## ThN2H2 in Pa-3, cubic
r²SCAN+rVV10 results
volume of the unit cell: 222.0 Å³
number of formula units Z: 4
volume per atom: 11.10 Å³

## VMo4B14 in R-3m
PBE results
volume of the unit cell (hexagonal axes): 478.8 Å³
number of atoms in the cell: 57
volume per atom: 8.400 Å³

## InAl3Sb2As2 in R3m, rhombohedral
r2SCAN results
volume of the unit cell (hexagonal axes): 658.2 Å³
number of formula units Z: 3

## BaCu2Bi2O8 in R-3, rhombohedral
PBE results
volume of the unit cell (hexagonal axes): 616.6 Å³
number of atoms in the cell: 39

## HfCr3N4 in Cmmm
MACE-MPA-0 (machine-learned potential) results
volume of the unit cell (Z = 2): 152.4 Å³
volume per atom: 9.525 Å³

## cubic barium zirconate
SG4 results
volume of the unit cell: 73.11 Å³
number of formula units Z: 1

## La3YO6 in Cm, monoclinic
PBEsol results
volume of the unit cell: 305.5 Å³
number of atoms in the cell: 20

## CuGeTe in Pmn21, orthorhombic
PET-MAD-S 1.6 (machine-learned potential) results
volume of the unit cell: 127.1 Å³
number of formula units Z: 2
volume per atom: 21.19 Å³

## Y3InSe6 in Cmc21, orthorhombic
r²SCAN+rVV10 results
volume of the unit cell (Z = 4): 1064 Å³

## AlB5N6 in P-62m, hexagonal
rVV10 results
volume of the unit cell: 118.1 Å³
number of atoms in the cell: 12
volume per atom: 9.846 Å³

## PoTe3Se8 in P2/m, monoclinic
vdW-DF2 results
volume of the unit cell (Z = 1): 384.9 Å³

## chalcopyrite zinc tin phosphide in I-42d, tetragonal
PBE results
volume of the unit cell: 379.4 Å³
number of formula units Z: 4
volume per atom: 23.71 Å³

## La3Sb in Pm-3m
r2SCAN results
volume of the unit cell: 125.4 Å³
number of formula units Z: 1
volume per atom: 31.35 Å³

## ErAu2In in Fm-3m
r2SCAN results
volume of the unit cell: 332.8 Å³
number of formula units Z: 4

## KLa2SbTe2 in P-3m1, trigonal
r²SCAN+rVV10 results
volume of the unit cell (6 atoms): 223.0 Å³

## silicon diselenide in Fdd2, orthorhombic
LDA results
volume of the unit cell: 1868 Å³
number of atoms in the cell: 72
volume per atom: 25.95 Å³